[r²SCAN] tetragonal thorium copper silicide (ThCu4Si3) (P4/mmm): CIELAB lightness = 76, CIE 1976 a* coordinate = 0.00, CIELAB b* (+ yellow, − blue) = -4, CIELAB chroma C* = 5
[r²SCAN+rVV10] monoclinic intermetallic Ca2InBi3 (C2/c): CIELAB lightness = 79, CIE 1976 a* coordinate = 4, CIELAB b* (+ yellow, − blue) = 5, CIELAB chroma C* = 6
[r²SCAN] PuS2 (P4/nmm): CIELAB lightness = 68, CIE 1976 a* coordinate = 3, CIELAB b* (+ yellow, − blue) = 16, CIELAB chroma C* = 16
[r²SCAN] tetragonal intermetallic Ni9Cu2Zn (P4/mmm): CIELAB lightness = 84, CIE 1976 a* coordinate = 1, CIELAB b* (+ yellow, − blue) = 5, CIELAB chroma C* = 5
[r²SCAN] hexagonal magnesium hafnium carbide (MgHf2C) (P6_3/mmc): CIELAB lightness = 74, CIE 1976 a* coordinate = -1, CIELAB b* (+ yellow, − blue) = 12, CIELAB chroma C* = 12
[r²SCAN] hexagonal intermetallic Mg3CuAg2In3 (P-62m): CIELAB lightness = 90, CIE 1976 a* coordinate = -1, CIELAB b* (+ yellow, − blue) = -2, CIELAB chroma C* = 3
[r²SCAN] hexagonal TiNbGeC (P-6m2): CIELAB lightness = 74, CIE 1976 a* coordinate = 2, CIELAB b* (+ yellow, − blue) = 0.00, CIELAB chroma C* = 2
[r²SCAN] tetragonal barium magnesium germanide (BaMg4Ge2) (P4_2/mnm): CIELAB lightness = 80, CIE 1976 a* coordinate = -4, CIELAB b* (+ yellow, − blue) = 2, CIELAB chroma C* = 5
[r²SCAN] orthorhombic titanium tantalum boride (TiTaB) (Cmcm): CIELAB lightness = 73, CIE 1976 a* coordinate = 3, CIELAB b* (+ yellow, − blue) = -3, CIELAB chroma C* = 4
[r²SCAN] orthorhombic ruthenium diboride: CIELAB lightness = 73, CIE 1976 a* coordinate = -3, CIELAB b* (+ yellow, − blue) = 11, CIELAB chroma C* = 11
[r²SCAN] La4ScZn (P4/mmm): CIELAB lightness = 85, CIE 1976 a* coordinate = -1, CIELAB b* (+ yellow, − blue) = 2, CIELAB chroma C* = 2
[r²SCAN] orthorhombic calcium platinum germanide (Ca2PtGe3) (Fmmm): CIELAB lightness = 72, CIE 1976 a* coordinate = -7, CIELAB b* (+ yellow, − blue) = 0.00, CIELAB chroma C* = 7